DFT results

The (100) facet of tetragonal PdCo2Ge2 [No. 127] (6.8-Å-thick slab) was studied in DFT-r2SCAN, where its work function φ equals 4.78 eV.
Within DFT-r2SCAN, Li4NCl [R-3m] is found to have a mean Bader atomic volume of lithium of 3.4 Å^3, a mean Bader atomic volume of nitrogen of 28.8 Å^3 and a mean Bader atomic volume of chlorine of 32.3 Å^3.
orthorhombic Cu2HgGeSe2S2 [No. 42] was studied in DFT-r2SCAN, where its energy above the ground-state hull equals 23 meV atom⁻¹, its cohesive energy Ec equals 3.22 eV atom⁻¹, its theoretical density equals 6.00 g/cm3 and its formation enthalpy with spin-orbit coupling equals -0.335 eV atom⁻¹.
Within r2SCAN + spin-orbit coupling, n-type conduction in monoclinic niobium dioxide [No. 14] (remark: The undoped crystal's own electrons and holes change the coefficient by 10 μV/K or more up to 10¹⁸ per cm³ at 300 K, up to 10²⁰ at 600 K and up to 10²⁰ at 900 K, and the second set's often at heavier doping and lower temperature too. Those values hang on the gap, and on giving electrons and holes the same relaxation time. r2SCAN usually makes a gap too narrow. HSE06 gives these bands a gap of 0.99 eV) is found to have a Seebeck coefficient S at T = 900 K and doping concentration 1e+18 cm⁻³ of -149 μV/K, a Seebeck coefficient S at T = 900 K and doping concentration 1e+19 cm⁻³ of -154 μV/K, a Seebeck coefficient S at T = 900 K and doping concentration 1e+20 cm⁻³ of -191 μV/K and a Seebeck coefficient S at T = 900 K and doping concentration 1e+21 cm⁻³ of -172 μV/K.
HfTa8Nb2 [C2/m] was studied in DFT-r2SCAN, where its absorption cross section per particle volume (C_abs/V) for a small sphere immersed in water, 400 to 700 nm equals 19 μm²/μm³ and its absorption cross section per particle volume (C_abs/V) for a small sphere immersed in water, 700 to 1350 nm equals 3.4 μm²/μm³.
Within DFT-r2SCAN, monoclinic Ba6Sr2Ca [No. 11] is found to have an energy above the ground-state hull of 0.0 meV atom⁻¹, a cohesive energy Ec of 2.04 eV atom⁻¹ and a theoretical density of 3.12 g/cm3.
trigonal TiNbMo4 [No. 164] was studied in DFT-PBEsol, where its lowest Γ-point phonon frequency excluding acoustic modes (imaginary reported as negative) equals 176.9 cm^-1.
Within DFT-r2SCAN, orthorhombic LiAu4 [No. 71] is found to have a V/N of 16.8 Å³/atom.
orthorhombic YCu2 [No. 74] was studied in DFT-r2SCAN, where its mean energy for a set of vacant lattice sites equals 1.43 eV.
tetragonal Mn7SnN2 [No. 123] was studied in DFT-r2SCAN, where its rigidity modulus equals 65.7 GPa, its elastic modulus equals 162 GPa, its lateral contraction ratio ν equals 0.24, its theoretical density equals 6.71 g/cm3, its bulk modulus equals 102 GPa and its universal elastic anisotropy (AU) equals 0.07.
Within PBEsol+D3(BJ), monoclinic CdGePAs [No. 9] is found to have a calculated energy gap of 0.25 eV.
trigonal NaFeO6I [No. 149] was studied in MACE-MPA-0+D3(BJ) (machine-learned potential), where its G_Hill equals 37.51 GPa, its Hill Young's modulus EH equals 96.08 GPa, its elastic modulus C11 equals 209.4 GPa, its elastic modulus C12 equals 86.76 GPa, its elastic modulus C13 equals 27.91 GPa and its elastic modulus C33 equals 71.50 GPa.
hexagonal ZrNiAl [No. 189] was studied in DFT-r2SCAN, where its CIELAB lightness L* equals 80, its CIE 1976 a* coordinate equals -2, its b* value equals 2 and its C* (CIELAB color) equals 3.
Within DFT-r2SCAN, tetragonal LaGdOs2P2O2 [No. 99] is found to have a V/N of 16.8 Å³/atom.
Within DFT-r2SCAN, witherite (barium carbonate) (calculated at 300 K) is found to have a cubic anharmonic force as a percentage of the harmonic force at classical thermal displacements of 14.
Pt3Ca on top of amorphous Al2O3 was studied in r2SCAN with HSE06 band edges (remark: a learned potential made the glass; doubtful), where its p-type Schottky barrier height equals 4.32 eV.
Within DFT-r2SCAN, orthorhombic ErRhB4 [No. 55] (remark: metallic, and in good metals electrons carry most of the heat) is found to have a ratio of bulk modulus to shear modulus of 1.42, a longitudinal wave speed cL of 7.13 km/s, a sound velocity vT (shear mode) of 4.29 km/s, a vm of 4.75 km/s, a Debye temperature θD of 656 K and a κph,min of 1.9 W m⁻¹ K⁻¹.
orthorhombic Ni2IrZn [No. 65] was studied in DFT-r2SCAN, where its CIELAB lightness L* equals 83, its CIE 1976 a* coordinate equals 1, its b* value equals 5 and its C* (CIELAB color) equals 5.
cubic SrCa3Cu [No. 221] was studied in DFT-r2SCAN, where its site-projected magnetic moment of Sr equals 0.10 Bohr magnetons and its site-projected magnetic moment of Cu equals -0.03 Bohr magnetons.
MoPt6Cu [P4/mmm] was studied in DFT-r2SCAN (remark: metallic, and in good metals electrons carry most of the heat), where its ratio of bulk modulus to shear modulus equals 2.69, its longitudinal wave speed cL equals 4.60 km/s, its sound velocity vT (shear mode) equals 2.29 km/s, its vm equals 2.57 km/s, its Debye temperature θD equals 312 K and its κph,min equals 0.85 W m⁻¹ K⁻¹.
Within r2SCAN+rVV10, orthorhombic Ba2BiAlTe5 [No. 36] is found to have an energy above the ground-state hull of 0.0 meV atom⁻¹, a cohesive energy Ec of 3.78 eV atom⁻¹, a theoretical density of 5.89 g/cm3 and a formation enthalpy with spin-orbit coupling of -1.167 eV atom⁻¹.
The (110) facet of tetragonal IrPt8 [No. 139] (11.7-Å-thick slab) was studied in PET-OMat-S (machine-learned potential), where its E_surf equals 1.84 J m⁻².
monoclinic Na2WTe4O12 [No. 15] was studied in DFT-r2SCAN, where its rms displacement of Te along the a axis at 298 K equals 0.091 Å, its b-axis RMS displacement of Te at 298 K equals 0.101 Å, its √⟨u_c²⟩ of Te at 298 K equals 0.093 Å, its rms displacement of O along the a axis at 298 K equals 0.112 Å, its b-axis RMS displacement of O at 298 K equals 0.119 Å and its √⟨u_c²⟩ of O at 298 K equals 0.119 Å.
Within DFT-r2SCAN, orthorhombic AgGa5 [No. 65] (remark: elastically unstable) is found to have a second-order elastic constant C11 of 80.7 GPa, a second-order elastic constant C12 of 65.9 GPa, a second-order elastic constant C13 of 62.6 GPa, a second-order elastic constant C22 of 81.5 GPa, a second-order elastic constant C23 of 55.3 GPa and a second-order elastic constant C33 of 80.1 GPa.
Within DFT-r2SCAN, monoclinic Pd8Pt2Cu [No. 12] is found to have a principal EFG component Vzz at the Cu site of 0.43 ×10²¹ V/m², a η of the EFG at Cu of 0.56, a modulus of the copper nuclear quadrupole coupling e²Qq/h of 2.27 MHz and a highest-frequency Cu NQR line of 1.19 MHz.
Within DFT-PBEsol, monoclinic Hf3ZrSi8 [No. 8] is found to have a polycrystalline P-wave velocity of 6.088 km/s, a shear sound speed (polycrystalline) of 3.709 km/s and a Debye temperature ΘD from the average sound velocity of 484.3 K.
Within DFT-r2SCAN, cubic EuPt4In [No. 216] is found to have a site-projected magnetic moment of Eu of 6.67 Bohr magnetons and a site-projected magnetic moment of Pt of -0.04 Bohr magnetons.
HfZr2Pd2 [P4/mbm] was studied in DFT-r2SCAN, where its V/N equals 19.6 Å³/atom.
B1 zirconium nitride was studied in r2SCAN+rVV10, where its compression modulus equals 269 GPa. As measured, it has a bulk modulus of 248 GPa.
Within r2SCAN+rVV10 shifted to the HSE06 gap, Bi2Po2S [R-3m] is found to have a calculated optical absorption onset relative to Eg of 0.49 eV, a direct absorption onset at α = 10 μm⁻¹ of 1.31 eV, a direct contribution to the absorption coefficient at 589 nm of 75 per μm and an ideal PCE at 0.5 μm absorber thickness (direct transitions only) of 5.0 %.
orthorhombic V2Ga [No. 62] was studied in DFT-r2SCAN, where its plasma frequency ωp equals 3.17 eV, its RMS Fermi velocity equals 3.16 ×10⁵ m/s, its product of electrical resistivity ρ and carrier mean free path λ equals 16.4 ×10⁻¹⁶ Ω m², its ωp,min equals 2.31 eV, its maximum plasma energy ħω_p equals 3.85 eV and its ρ × λ (best axis) equals 11.1 ×10⁻¹⁶ Ω m².
A substitutionally disordered alloy of Mo0.375Hf0.625O2 [No. 14] was studied in DFT-r2SCAN, where its ΔEf equals -3.08 eV atom⁻¹.